calcium fluoride [P42/mnm]
functional: HSE
electron effective mass: 0.60 m_e

NaLaSn2Se4 [P2/m]
functional: r²SCAN+rVV10
electron effective mass: 0.61 m_e

triclinic iron vanadate [P-1]
functional: r²SCAN+U
electron effective mass: 23.00 m_e

Cl2Se2Y [C2/m]
functional: r²SCAN+rVV10
electron effective mass: 0.97 m_e

BaP10Si7 [P1], -0.8% (001) biaxial strain
functional: r²SCAN
electron effective mass: 0.34 m_e

AgBrClCs [P4/nmm]
functional: r²SCAN+rVV10
electron effective mass: 0.32 m_e

Cs2Pu2HfSe6 [C2/m]
functional: r²SCAN+rVV10
electron effective mass: 12.00 m_e

HgPb2SeTe2 [P1]
functional: r²SCAN
electron effective mass: 0.25 m_e

BeCd4SSe4 [Imm2]
functional: GGA-PBEsol
electron effective mass: 0.10 m_e

CsF8GaSn2 [P-1]
functional: r²SCAN
electron effective mass: 0.81 m_e

C14H22N8O12 [P-1]
functional: r²SCAN+rVV10
electron effective mass: 8.40 m_e

Cs2Pb3 [C2/c]
functional: r²SCAN
electron effective mass: 0.63 m_e

pyrochlore indium disilicate
functional: SCAN+rVV10
electron effective mass: 0.30 m_e

C5H5NO3S [P21/c], under an applied pressure of 6 GPa
functional: r²SCAN+rVV10
electron effective mass: 1.58 m_e

ZnP4 [P41212]
functional: r²SCAN
electron effective mass: 1.50 m_e

Nb3O24P6V [P1]
functional: r²SCAN+U
electron effective mass: 7.00 m_e